Pt2Pd6SiGe7 (space group #8) by DFT (r2SCAN) => mean interatomic distance between silicon and its 8 nearest neighbouring atoms 2.625 angstrom, mean interatomic distance between germanium and its 8 nearest neighbouring atoms 2.679 angstrom